According to r2SCAN+rVV10, Ni2Co2Se5 (P6_3/mmc) has a volume of the conventional unit cell (Z = 2) of 291.4 Å³.

At the PBEsol level, NiAg2Mn2O6 (R3) shows a volume of the conventional unit cell (hexagonal axes, 33 atoms) of 366.3 Å³.